First-principles data

According to r²SCAN, RhIrIn2 (P4/mmm) has a DOS(E$_F$) (with SOC) of 0.44 per eV per atom.
At the r²SCAN level, intermetallic Ca$_2$Ni$_4$AlSn$_3$ (No. 115) shows a DOS(E$_F$) (with SOC) of 0.60 per eV per atom.
At the r²SCAN level, intermetallic TaCu$_4$Au$_5$ (No. 123) shows a DOS(E$_F$) (with SOC) of 0.37 per eV per atom.
According to r²SCAN, Zr3PdPt2Zn2Al (Amm2) has a DOS(E$_F$) (with SOC) of 0.56 per eV per atom.
At the r²SCAN level, intermetallic V$_2$Ir$_3$Pt (No. 65) shows a DOS(E$_F$) (with SOC) of 0.64 per eV per atom and an E$_{coh}$ with spin-orbit coupling of 6.12 eV per atom.
At the r²SCAN level, LaZrPd$_2$Sb$_2$ (lanthanum zirconium palladium antimonide) (No. 164) shows a DOS(E$_F$) (with SOC) of 0.22 per eV per atom.
According to r²SCAN, intermetallic Pd$_3$Pt$_3$Zn$_2$ (No. 47) has a DOS(E$_F$) (with SOC) of 1.00 per eV per atom.
At the r²SCAN level, intermetallic PdAu$_2$Zn$_6$ (No. 12) shows a DOS(E$_F$) (with SOC) of 0.19 per eV per atom.